Computed values

wurtzite BeTe (P6_3mc) (temperature: 900, bands: hse06, carriers: electrons, doping: 19) was studied in perturbation theory (r²SCAN), where its AMSET input high-frequency relative permittivity equals 6.8.
ordered ZnTe0.8S0.2 (Imm2) was studied in perturbation theory (r²SCAN), where its AMSET input high-frequency relative permittivity equals 7.5.
Within perturbation theory (r²SCAN), Mg2Sb2Te5 (P-3m1) (temperature: 900, bands: hse06, carriers: holes, doping: 19) is found to have an AMSET input high-frequency relative permittivity of 15.7.